rubidium potassium copper fluoride (RbKCu2F6) [P4/m] was studied in HSE06, where its volume of the conventional unit cell equals 143.6 Å³ and its number of atoms in the cell equals 10.
silver indium silicide (Ag2In2Si) [Cm] was studied in PET-OMAD-S (machine-learned potential), where its volume of the conventional unit cell (Z = 2) equals 196.6 Å³.
LaPd5 [P6/mmm] was studied in PBEsol, where its volume of the conventional unit cell equals 107.6 Å³, its number of atoms in the cell equals 6 and its volume per atom equals 17.94 Å³.
CsRbLiCdF6 [F-43m] was studied in SevenNet-0 (machine-learned potential), where its volume of the conventional unit cell (Z = 4) equals 671.1 Å³.
AlGaNAs [P3m1] was studied in PBE+D3, where its volume of the conventional unit cell (Z = 1) equals 66.98 Å³.
Within PBEsol, rhombohedral GeTe is found to have a volume of the conventional unit cell (hexagonal axes) of 156.9 Å³, a number of formula units Z of 3 and a volume per atom of 26.16 Å³.
Within MACE-MPA-0 (machine-learned potential), intermetallic Fe5Co6Ga [Cmmm] is found to have a volume of the conventional unit cell (24 atoms) of 281.8 Å³.
Within r2SCAN, Rb2Sn2AsBi [P3m1] is found to have a volume of the conventional unit cell of 224.8 Å³ and a number of formula units Z of 1.